DFT results

formula; space group; theory; result
BaPtGe3; I4mm, #107; LDA; "cell volume 206.4 Å³; number of formula units Z 2"
Ba3La8CuF32; Cm; PBEsol; "cell volume 1361 Å³; number of atoms in the cell 88"
LaBiGa2O6; P4/mmm, #123; PBE; unit cell volume (Z = 1) 119.5 Å³
ordered Ta0.25Nb0.75N; Cm, #8; r2SCAN+rVV10; "conventional cell volume 172.6 Å³; number of atoms in the cell 16; volume per atom 10.79 Å³"
Ga3InN2As2; Pm, #6; MACE-MPA-0 (machine-learned potential); "unit cell volume 142.9 Å³; number of formula units Z 1"
ZrSSe; Pmn21, #31; rVV10; "unit cell volume 300.1 Å³; number of atoms in the cell 12; volume per atom 25.01 Å³"
Hf3Si4AsTe; Amm2, #38; r²SCAN; unit cell volume (Z = 4) 681.8 Å³
LiMnScSe3; P6322, #182; r2SCAN+rVV10; "unit-cell volume 237.2 Å³; number of formula units Z 2"
rocksalt zinc oxide; -; PBE; "unit cell volume 80.96 Å³; number of atoms in the cell 8"
TiSnPtTe6; Cm, #8; MACE-MPA-0 (machine-learned potential); "unit cell volume (18 atoms) 559.7 Å³; volume per atom 31.09 Å³"
CdZnGe2N4; Pc, #7; HSE06+D3; "volume of the conventional unit cell 190.7 Å³; number of formula units Z 2"
Pb2TiSnO6; P4/mmm, #123; PBEsol+U; unit cell volume (Z = 1) 128.2 Å³
antifluorite sodium telluride; -; PBE0; unit cell volume (Z = 4) 385.7 Å³
Al2Ga2PAs3; Cm, #8; PBEsol; "unit cell volume 354.4 Å³; number of formula units Z 2"
NbNi2As3; P63/mmc; r2SCAN+rVV10; "unit cell volume 181.2 Å³; number of atoms in the cell 12; volume per atom 15.10 Å³"
calcium indate; I4/mmm, #139; PBEsol; "cell volume V 181.8 Å³; number of formula units Z 2"
Hf3TaFe4; P4/mmm, #123; r²SCAN; "conventional cell volume 120.5 Å³; number of formula units Z 1"
InNaSe; P4/mmm; LDA; volume of the conventional unit cell (Z = 1) 87.07 Å³
La2SnO4; I4/mmm; PBE; unit cell volume (14 atoms) 241.5 Å³
Cd2Hg2Zn3Te7; R3m; HSE06; "conventional cell volume (hexagonal axes) 1369 Å³; number of atoms in the cell 42"
KNiO2; Cmcm, #63; r²SCAN; "volume of the unit cell (Z = 4) 275.0 Å³; volume per atom 17.19 Å³"
W2NbSi6; C2/m, #12; PBE; "volume of the unit cell 252.3 Å³; number of formula units Z 2"
Nb3SnC; Cmcm, #63; r²SCAN; "unit cell volume 326.2 Å³; number of atoms in the cell 20"
ordered Cs0.5Rb0.5O; C2/c, #15; r²SCAN; cell volume (16 atoms) 389.5 Å³